Simulation summary

1. cadmium zinc sulfide CdZn4S5 in P3m1: HSE06 hybrid DFT unit cell volume 420.4 Å³, number of atoms in the cell 20, volume per atom 21.02 Å³
2. Li3Sb(OH)6Cl2 in P321: r2SCAN+rVV10 unit cell volume 200.7 Å³, number of atoms in the cell 18
3. Tl2CdO2Cl4 in C2/m: r2SCAN+rVV10 unit cell volume (Z = 2) 394.2 Å³
4. InAlNSb in P3m1: r2SCAN meta-GGA unit cell volume 86.26 Å³, number of formula units Z 1
5. La-Co-Ga compound LaCoGa5 in P4/mmm: DFT (PBEsol) unit cell volume 126.2 Å³, number of formula units Z 1
6. Al-Nb-W compound AlNb2W3 in P2/m: HSEsol unit cell volume 95.81 Å³, number of formula units Z 1
7. tin silicide SnSi2 in I4/mmm: PET-OMat-S (machine-learned potential) unit cell volume (Z = 2) 118.7 Å³
8. strontium hexafluorogermanate in R-3: r2SCAN+rVV10 unit cell volume (hexagonal axes, Z = 3) 337.4 Å³, volume per atom 14.06 Å³
9. Zr-Ir-Ga compound Zr3IrGa3 in Cmcm: r2SCAN meta-GGA unit cell volume (28 atoms) 507.4 Å³
10. zirconium tin nitride Zr5Sn3N in P63/mcm: r2SCAN meta-GGA unit cell volume (Z = 2) 357.5 Å³
11. enargite-type copper thiophosphate: DFT-LDA unit cell volume 259.7 Å³, number of formula units Z 2, volume per atom 16.23 Å³
12. Co-Pt-Cu compound Co3Pt4Cu in P4/mmm: MACE-MPA-0 (machine-learned potential) unit cell volume 108.8 Å³, number of atoms in the cell 8
13. La-Mg-Pd-Al compound LaMgPd2Al in I-4m2: r2SCAN meta-GGA unit cell volume (10 atoms) 205.7 Å³
14. TaIrGa in P-62m: r2SCAN meta-GGA unit cell volume (Z = 3) 138.7 Å³
15. Pt3SiGe4 in Pm: PET-OMat-S (machine-learned potential) unit cell volume 146.3 Å³, number of formula units Z 1
16. Sr2Ag2PSb in Amm2: HSE06 hybrid DFT unit cell volume 314.2 Å³, number of formula units Z 2